First-principles data

Cr4BC [P4/mbm]; r2SCAN; conventional cell volume 216.5 Å³; number of atoms in the cell 24